Computed values

Calculations on Be2GeSiP4 (I-4) with r2SCAN+rVV10 yield a total magnetic moment of 0.00 μB/formula unit.
With r2SCAN+rVV10, we obtain for PbSn2Ge2Te3SeS (R3m) a total magnetic moment of 0.00 μB/formula unit.